Simulation summary

Task: estimate the r²SCAN+rVV10 result for TaNbSe in P4/nmm.
Answer: N_5d(EF) of Ta in states/(eV·Ta atom) 0.47, N_4d(EF) of Nb in states/(eV·Nb atom) 0.97 and N_4p(EF) of Se in states/(eV·Se atom) 0.16

Task: estimate the r²SCAN result for Ti2NbN in R-3m.
Answer: N_3d(EF) of Ti in states/(eV·Ti atom) 0.84, N_4d(EF) of Nb in states/(eV·Nb atom) 0.95 and N_2p(EF) of N in states/(eV·N atom) 0.053

Task: estimate the r²SCAN result for Sr2Rh4GaAs3 in P-4m2.
Answer: N_4d(EF) of Sr in states/(eV·Sr atom) 0.37, N_4d(EF) of Rh in states/(eV·Rh atom) 0.54, N_4s(EF) of Ga in states/(eV·Ga atom) 0.056, N_4p(EF) of Ga in states/(eV·Ga atom) 0.46, N_4s(EF) of As in states/(eV·As atom) 0.027 and N_4p(EF) of As in states/(eV·As atom) 0.37

Task: estimate the r²SCAN result for LaYS2 in R3m.
Answer: N_5d(EF) of La in states/(eV·La atom) 0.40, N_4f(EF) of La in states/(eV·La atom) 0.097, N_4d(EF) of Y in states/(eV·Y atom) 0.30 and N_3p(EF) of S in states/(eV·S atom) 0.022

Q: What does r²SCAN give for Ti8CoCu3 in P4/mmm?
A: The N_3d(EF) of Ti in states/(eV·Ti atom) is 0.50, the N_3d(EF) of Co in states/(eV·Co atom) is 0.32 and the N_3d(EF) of Cu in states/(eV·Cu atom) is 0.070.

Task: estimate the r²SCAN result for PuHSe in P-6m2.
Answer: N_6d(EF) of Pu in states/(eV·Pu atom) 0.018, N_5f(EF) of Pu in states/(eV·Pu atom) 0.33, N_1s(EF) of H in states/(eV·H atom) 0.00 and N_4p(EF) of Se in states/(eV·Se atom) 0.025

Q: What does r²SCAN give for Ni15GaAl4 in P4/mmm?
A: The N_3d(EF) of Ni in states/(eV·Ni atom) is 0.54, the N_4s(EF) of Ga in states/(eV·Ga atom) is 0.10, the N_4p(EF) of Ga in states/(eV·Ga atom) is 0.14 and the N_3p(EF) of Al in states/(eV·Al atom) is 0.12.

Q: What does r²SCAN give for Ti4WBi2 in I4/mcm?
A: The N_3d(EF) of Ti in states/(eV·Ti atom) is 0.55, the N_5d(EF) of W in states/(eV·W atom) is 0.10, the N_6s(EF) of Bi in states/(eV·Bi atom) is 0.004 and the N_6p(EF) of Bi in states/(eV·Bi atom) is 0.091.